{"compound": "Pt₂Ba₃Sb₄", "space_group": "C2/m", "method": "r2SCAN+rVV10", "nearest neighbours (Pt–Sb) [Å]": 2.64, "nearest neighbours (Ba–Sb) [Å]": 3.51}
{"compound": "Fe₂SrSe₄", "space_group": "I4/m", "system": "+2.4% biaxial strain in the (001) plane, other dimensions held", "method": "PBEsol", "net moment [μB/atom]": 0.2}